DFT results

[r2SCAN+D3(BJ)-ATM] CsNaMgO2 in C2/c, no. 15: unit cell volume = 330.2 Å³, number of formula units Z = 4